Compound, Space group, Theory, Average volume per atom [Å^3/atom]
Zr5AlSn2, I4/mcm, PBEsol, 21.1
SrBePF, P4/nmm, r²SCAN, 16.3